Computed values

NiPdCo₂Fe₆ in P4mm was studied in MACE-MPA-0 (machine-learned potential), where its formation energy equals -0.01 eV per atom.

pyrochlore terbium stannate was studied in DFT (r2SCAN), where its formation energy equals -2.86 eV per atom.

Within r2SCAN+rVV10, thorium ditelluride (ThTe₂) in P4/nmm is found to have a formation energy of -1.31 eV per atom.

orthorhombic calcium tin oxide was studied in DFT (r2SCAN), where its formation energy equals -2.50 eV per atom.

Within r2SCAN+rVV10, Sc₅Si₆ in Cmmm is found to have a formation energy of -0.78 eV per atom.

Within r2SCAN+rVV10, Ba2GdInS5 in Cmc21 is found to have a formation energy of -2.04 eV per atom.

Within DFT (r2SCAN), VPd5As in P4/mmm is found to have a formation energy of -0.36 eV per atom.

Au₃Rb₆IBr₂ in C2/m was studied in r2SCAN+rVV10, where its formation energy equals -1.01 eV per atom.

Ir₂TaTi in P4/mmm was studied in DFT (r2SCAN), where its formation energy equals -0.81 eV per atom.

Within DFT (r2SCAN), LiAgN₂O₆ in C2/c is found to have a formation energy of -0.63 eV per atom.

Within r2SCAN+rVV10, BaKAsS₄ in P2₁/m is found to have a formation energy of -1.23 eV per atom.

Ag2ZnGeSe3Te in Ama2 was studied in DFT (r2SCAN), where its formation energy equals -0.27 eV per atom.

Pd₁₂Ni₅Co in Cmmm was studied in DFT (r2SCAN), where its formation energy equals -0.02 eV per atom.

Within DFT (r2SCAN), Ta4AuC2As in P-6m2 is found to have a formation energy of -0.57 eV per atom.

In₃Al₃Co₄Mn₂ in I4/mmm was studied in DFT (LDA) (remark: doubtful: it includes the strain energy of another functional's geometry), where its formation energy equals -0.05 eV per atom.

Within DFT (r2SCAN), InCo₄Hf₅ in P4/mmm is found to have a formation energy of -0.36 eV per atom.

γ-silver(I) iodide was studied in RPBE, where its formation energy equals -0.31 eV per atom. Measurements on it find a formation enthalpy of -14.91 kcal/mol (zinc blende (γ)).

Within optB88-vdW, In₂AuPt₅ in I4/mmm is found to have a formation energy of -0.33 eV per atom.

Within DFT (r2SCAN), Zn₂Ti₃Hf in P4/mmm is found to have a formation energy of -0.13 eV per atom.

Within hybrid DFT (HSE06), Sn₂Te₃ in R3̄m is found to have a formation energy of -0.20 eV per atom.

Within DFT (r2SCAN), Sc3Bi in I4/mmm is found to have a formation energy of -0.41 eV per atom.

Within DFT (r2SCAN), Co₅SrAs₃ in Cmcm is found to have a formation energy of -0.32 eV per atom.

Within DFT (r2SCAN), Ti2SiN4 in Pmma is found to have a formation energy of -1.48 eV per atom.

Within DFT (r2SCAN), Rh₂TmGe₂ in I4/mmm is found to have a formation energy of -0.93 eV per atom.

Within DFT (r2SCAN), MnP-type zirconium monotelluride in Pnma is found to have a formation energy of -1.01 eV per atom.

Ni₄SrSbAs₂ in P4/mmm was studied in DFT (r2SCAN), where its formation energy equals -0.45 eV per atom.

Within PET-OMat-S (machine-learned potential), CuTa₅ in Cmmm is found to have a formation energy of 0.09 eV per atom.

Within DFT (r2SCAN), Au₃Mg₂Sc₂ in R3̄m is found to have a formation energy of -0.64 eV per atom.

Within rMS-RPBEl, VTiCSi in P3̄m1 is found to have a formation energy of -0.69 eV per atom.

TiNiSrS₃ in P2₁/m was studied in DFT (r2SCAN), where its formation energy equals -1.59 eV per atom.

InAgAs₂Se₆ in P3̄1c was studied in r2SCAN+rVV10, where its formation energy equals -0.20 eV per atom.

Cr3Si-type PtNb₃ was studied in DFT (r2SCAN), where its formation energy equals -0.46 eV per atom.